First-principles data

Crystal & Space group & Functional & Phonon-limited electron mean free path at 300 K [nm] & Phonon-limited electrical resistivity at 300 K [μΩ·cm] \\
\hline
tetragonal Al8Fe4Nb & I4/mmm, no. 139 & phonons alone in PBEsol, with the spins held in order, at 300 K & 8.0 & 24.72 \\